DFT results

According to HSE06, TlSe-type thallium monosulfide has a volume of the unit cell (Z = 8) of 435.4 Å³.
According to HSE06, sodium lanthanum titanate (R3) has a unit cell volume (hexagonal axes) of 343.6 Å³ and a number of atoms in the cell of 30.
At the r2SCAN level, HgZnCdSSe2 (P1) shows a cell volume (Z = 1) of 154.1 Å³.
At the r2SCAN level, HgCd3Se2Te2 (Cmm2) shows a cell volume of 513.1 Å³ and a number of formula units Z of 2.
At the PBE+D3(BJ) level, PbBi6Te10 (R-3m) shows a conventional cell volume (hexagonal axes, 51 atoms) of 1708 Å³.
At the PET-OMAD-S (machine-learned potential) level, GaAlSb2 (Cm) shows a cell volume V (24 atoms) of 691.7 Å³ and a volume per atom of 28.82 Å³.
According to PBEsol, KMgVO4 (Cmcm) has a cell volume V of 370.2 Å³ and a number of formula units Z of 4.
At the PET-OMAD-S (machine-learned potential) level, TiGe2O6 (C2) shows a unit cell volume of 274.8 Å³, a number of formula units Z of 2 and a volume per atom of 15.27 Å³.
According to PET-OMat-S (machine-learned potential), LiAgAl2Te4 (I-42m) has a unit cell volume (16 atoms) of 492.2 Å³ and a volume per atom of 30.76 Å³.
According to r2SCAN, Li2YbNb2O7 (Imm2) has a unit cell volume of 280.8 Å³ and a number of formula units Z of 2.
According to HSE06, SrNa2SiS3Se (Cm) has a cell volume V of 374.2 Å³, a number of formula units Z of 2 and a volume per atom of 23.39 Å³.
According to r2SCAN, Sc3As2Se (Immm) has a unit cell volume of 245.5 Å³ and a number of atoms in the cell of 12.
According to r2SCAN, LiY(SeO4)2 (I-4) has a unit cell volume of 277.7 Å³ and a number of formula units Z of 2.
According to r2SCAN+rVV10, C13H18N4S (P-1) has a cell volume (Z = 2) of 652.3 Å³.
According to PBEsol, SrRuO3 (Imma) has a unit-cell volume of 238.1 Å³, a number of formula units Z of 4 and a volume per atom of 11.90 Å³.
According to PET-OMAD-S+D3(BJ) (machine-learned potential), Sc2Bi2Sb2S9 (Cm) has a unit cell volume of 661.7 Å³ and a number of formula units Z of 2.